Calculated properties

Au₂Ba₈P₂TeSeS₂ (space group Pm) by GGA-PBEsol => alloy formation enthalpy from the Pm parent compounds Ba₄AuPSeS and Ba₄AuPTeS -9.655 meV/atom